First-principles data

tetragonal Cu3Ca2O4Br2 (space group I4/mmm) was studied in r²SCAN+U, where its electric field gradient V_zz at Ca equals 0.50 ×10²¹ V/m², its η_Q(Ca) equals 0.00, its magnitude of the Ca quadrupole coupling constant equals 0.492 MHz, its Ca NQR frequency ν_NQR (highest line) equals 0.105 MHz, its electric field gradient V_zz at O equals 6.82 ×10²¹ V/m² and its η_Q(O) equals 0.96.
Within r2SCAN, orthorhombic AgMg4Sr (space group Pmma) is found to have an electric field gradient V_zz at Sr of 2.85 ×10²¹ V/m², a η_Q(Sr) of 0.34, a magnitude of the Sr quadrupole coupling constant of 21.0 MHz, a Sr NQR frequency ν_NQR (highest line) of 3.47 MHz, an electric field gradient V_zz at Ag of 2.83 ×10²¹ V/m² and a η_Q(Ag) of 0.34.
Within r²SCAN+rVV10, monoclinic MgGeS3 (space group P2_1/c) is found to have an electric field gradient V_zz at Mg of -1.24 ×10²¹ V/m², a η_Q(Mg) of 0.89, a magnitude of the Mg quadrupole coupling constant of 5.95 MHz, a Mg NQR frequency ν_NQR (highest line) of 1.60 MHz, an electric field gradient V_zz at Ge of -3.27 ×10²¹ V/m² and a η_Q(Ge) of 0.86.
Within r2SCAN, SrAu5 (space group R32) is found to have an electric field gradient V_zz at Sr of -3.50 ×10²¹ V/m², a η_Q(Sr) of 0.00, a magnitude of the Sr quadrupole coupling constant of 25.8 MHz and a Sr NQR frequency ν_NQR (highest line) of 4.30 MHz.